Crystal, Symmetry, Method, Remark, Result
orthorhombic V₁₂IrSn₃, Pmmm, r2SCAN, -, stiffness matrix element C44 49.9 GPa; stiffness matrix element C55 66.2 GPa; stiffness matrix element C66 61.5 GPa
monoclinic Au₃Sn₂Te₂, C2/m, r2SCAN+rVV10, -, stiffness matrix element C44 12.2 GPa; stiffness matrix element C55 16.7 GPa; stiffness matrix element C66 14.9 GPa; stiffness matrix element C15 -9.2 GPa; stiffness matrix element C25 -2.4 GPa; stiffness matrix element C35 -1.5 GPa
monoclinic LaNiTeO₆, C2, r2SCAN+U, -, stiffness matrix element C44 58.1 GPa; stiffness matrix element C55 60.5 GPa; stiffness matrix element C66 54.7 GPa; stiffness matrix element C15 20.7 GPa; stiffness matrix element C25 -30.9 GPa; stiffness matrix element C35 -2.2 GPa
orthorhombic BaCaMnSe₃, Cmcm, r2SCAN+rVV10, elastically unstable, stiffness matrix element C11 84.3 GPa; stiffness matrix element C12 31.9 GPa; stiffness matrix element C13 19.0 GPa; stiffness matrix element C22 64.6 GPa; stiffness matrix element C23 17.5 GPa; stiffness matrix element C33 64.5 GPa
LaYNi2Al4, Amm2, r2SCAN, -, stiffness matrix element C44 39.5 GPa; stiffness matrix element C55 53.2 GPa; stiffness matrix element C66 89.0 GPa
NbNiAs2, Pnma, r2SCAN, -, stiffness matrix element C44 93.4 GPa; stiffness matrix element C55 74.8 GPa; stiffness matrix element C66 122 GPa
triclinic AgCo₂F₁₂, P-1, r2SCAN+U+rVV10, -, stiffness matrix element C45 -3.9 GPa; stiffness matrix element C46 2.1 GPa; stiffness matrix element C56 -6.0 GPa
orthorhombic Nb₅Ga, Cmmm, r2SCAN, -, stiffness matrix element C11 226 GPa; stiffness matrix element C12 143 GPa; stiffness matrix element C13 139 GPa; stiffness matrix element C22 237 GPa; stiffness matrix element C23 138 GPa; stiffness matrix element C33 237 GPa
triclinic Mn(H₂PO₄)₂·4H₂O, P-1, r2SCAN+U+rVV10, -, stiffness matrix element C11 47.8 GPa; stiffness matrix element C12 22.4 GPa; stiffness matrix element C13 19.0 GPa; stiffness matrix element C22 64.2 GPa; stiffness matrix element C23 28.0 GPa; stiffness matrix element C33 56.3 GPa
monoclinic La₄Sb₂AsS, P2/m, r2SCAN+rVV10, -, stiffness matrix element C44 55.4 GPa; stiffness matrix element C55 55.6 GPa; stiffness matrix element C66 38.8 GPa; stiffness matrix element C15 -20.7 GPa; stiffness matrix element C25 19.5 GPa; stiffness matrix element C35 -0.5 GPa
orthorhombic ScTa₄B₆, Cmmm, r2SCAN, -, stiffness matrix element C44 246 GPa; stiffness matrix element C55 275 GPa; stiffness matrix element C66 216 GPa
tetragonal BaPdSnSi₂, I4mm, r2SCAN, -, stiffness matrix element C11 121 GPa; stiffness matrix element C12 55.6 GPa; stiffness matrix element C13 49.8 GPa; stiffness matrix element C33 113 GPa; stiffness matrix element C44 46.1 GPa; stiffness matrix element C66 38.0 GPa
monoclinic Ba₂CoIr₃O₁₂, C2/m, r2SCAN+U, -, stiffness matrix element C44 73.2 GPa; stiffness matrix element C66 55.7 GPa
inverse spinel Zn₂SnO₄, Imma, r2SCAN, -, stiffness matrix element C11 234 GPa; stiffness matrix element C12 93.7 GPa; stiffness matrix element C13 131 GPa; stiffness matrix element C22 316 GPa; stiffness matrix element C23 134 GPa; stiffness matrix element C33 213 GPa
monoclinic NaGdCoWO₆, P2₁, r2SCAN+U, -, stiffness matrix element C46 -0.3 GPa
hexagonal Mg₁₅In, P-6m2, r2SCAN, -, stiffness matrix element C11 73.7 GPa; stiffness matrix element C12 27.6 GPa; stiffness matrix element C13 21.5 GPa; stiffness matrix element C33 79.7 GPa; stiffness matrix element C44 19.6 GPa
monoclinic C₈H₁₄CuN₄O₆, P2₁, r2SCAN+rVV10, -, stiffness matrix element C11 46.3 GPa; stiffness matrix element C12 13.9 GPa; stiffness matrix element C13 24.1 GPa; stiffness matrix element C22 35.9 GPa; stiffness matrix element C23 15.5 GPa; stiffness matrix element C33 35.7 GPa
cerussite (PbCO₃), Pnma, r2SCAN, -, stiffness matrix element C11 67.4 GPa; stiffness matrix element C12 42.5 GPa; stiffness matrix element C13 51.1 GPa; stiffness matrix element C22 134 GPa; stiffness matrix element C23 70.5 GPa; stiffness matrix element C33 106 GPa
monoclinic K₃VO₂(SO₄)₂, P2₁, r2SCAN, -, stiffness matrix element C46 0.3 GPa
Ba6RhAgAu2, R3, r2SCAN, -, stiffness matrix element C11 29.2 GPa; stiffness matrix element C12 14.4 GPa; stiffness matrix element C13 13.3 GPa; stiffness matrix element C33 26.9 GPa; stiffness matrix element C44 10.9 GPa; stiffness matrix element C14 -0.8 GPa
HfGe2O6, C2/c, r2SCAN, -, stiffness matrix element C46 -6.2 GPa
In2Cr3O8, C2/m, r2SCAN+U, -, stiffness matrix element C46 -5.6 GPa
triclinic C₁₇H₂₃NO₄, P1, r2SCAN+rVV10, -, stiffness matrix element C24 -2.0 GPa; stiffness matrix element C25 -0.6 GPa; stiffness matrix element C26 2.7 GPa; stiffness matrix element C34 -3.7 GPa; stiffness matrix element C35 -2.2 GPa; stiffness matrix element C36 0.5 GPa
CaCuGa, C2/m, r2SCAN, -, stiffness matrix element C46 10.1 GPa